r2SCAN+U with independent particles and r2SCAN+U's gap run on Ni₂O₉V₄ (Cc) finished: spread of the absorption onset energy E_onset between polarisations = 0.02 eV, ε∞ (IPA) = 12.23, abs. coeff. (589 nm) = 4.17 per μm, theoretical maximum solar cell efficiency for a film 50 nm thick = 7.0 %